Compound & Space group & Case & Theory & Remark & Result & experimental value \\
\hline
CaMoO3 & Pnma, no. 62 & Ta incorporated on the Mo sublattice (Ta_Mo), 1/8 substitution & HISS & - & average DOS within approximately ±0.4 eV of the Fermi level 0.083 states/eV per atom & - \\
Sc2HfTl & P4/mmm, no. 123 & - & DFT-LDA & - & average DOS within approximately ±0.4 eV of the Fermi level 1.058 states/eV per atom & - \\
TiNb11 & Immm & - & r2SCAN meta-GGA & - & average DOS within approximately ±0.4 eV of the Fermi level 1.395 states/eV per atom & - \\
HfTiVTa2C5 & Pm, no. 6 & +0.8% equibiaxial strain in (001) & HSE06 hybrid DFT & - & average DOS within approximately ±0.4 eV of the Fermi level 0.240 states/eV per atom; ΔE vs. the undeformed cell 2.635 meV/atom; mean in-plane stress (negative in compression) 4.853 GPa & - \\
GeIn4STe6 & P-3m1, no. 164 & - & TPSS & - & average DOS within approximately ±0.4 eV of the Fermi level 0.319 states/eV per atom & - \\
Pt3Pd3Ag3AlIn2 & Cmm2 & - & HSE06 hybrid DFT & - & average DOS within approximately ±0.4 eV of the Fermi level 0.244 states/eV per atom & - \\
MgRuIrGe & F-43m, no. 216 & neutral Ge-site vacancy (V_Ge), 32-atom host supercell & DFT (PBEsol) & - & average DOS within approximately ±0.4 eV of the Fermi level 0.702 states/eV per atom & - \\
Hf3ZrS7Te & Pm & neutral H interstitial, 24-atom cell & HSEsol & - & average DOS within approximately ±0.4 eV of the Fermi level 0.191 states/eV per atom & - \\
Y6C3Se2S & C2/m & +1% biaxial strain in the (001) plane & DFT (PBEsol) & - & average DOS within approximately ±0.4 eV of the Fermi level 0.158 states/eV per atom; ΔE vs. the undeformed cell 2.625 meV/atom; mean in-plane stress (negative in compression) 2.186 GPa & - \\
Mo3Re2S10 & Cm & neutral Mo vacancy (site 1 of 3), 30-atom cell & r²SCAN+D3(BJ) & doubtful: the average over energy may be far from the value at the Fermi level itself, and can even change the other way & average DOS within approximately ±0.4 eV of the Fermi level 0.253 states/eV per atom & - \\
Ti5TaAl2C4 & P-3m1 & neutral Ti vacancy (site 1 of 3), 48-atom cell & DFT (PBEsol) & - & average DOS within approximately ±0.4 eV of the Fermi level 0.389 states/eV per atom & - \\
gamma′-tetrairon mononitride & Pm-3m, no. 221 & - & DFT-LDA & - & average DOS within approximately ±0.4 eV of the Fermi level 0.937 states/eV per atom; electron spin polarization in an energy window around EF -57.33 %; max. atomic spin moment ms 3.012 μB & ordered moment 3 μB (for Fe, corner site, approximate) \\
Mo4MnGaSe8 & F-43m & -3% biaxial strain in the (111) plane & DFT (PBEsol) & - & average DOS within approximately ±0.4 eV of the Fermi level 0.456 states/eV per atom; electron spin polarization in an energy window around EF -67.87 %; max. atomic spin moment ms 2.662 μB; ΔE vs. the undeformed cell 15.73 meV/atom; mean in-plane stress (negative in compression) -4.235 GPa & - \\
FeAlGe & P42/mmc & Co substituting for Fe, 1 in 8 & r²SCAN+rVV10 & - & average DOS within approximately ±0.4 eV of the Fermi level 0.592 states/eV per atom & - \\
Ti4Co7Ge6 & Im-3m & Ir substituting for Ge, 1 in 12 & r2SCAN meta-GGA & - & average DOS within approximately ±0.4 eV of the Fermi level 0.583 states/eV per atom & - \\
Ca3Pd2 & P4/mbm & neutral Ca vacancy (6-fold site), 30-atom cell & DFT (PBEsol) & - & average DOS within approximately ±0.4 eV of the Fermi level 0.474 states/eV per atom & - \\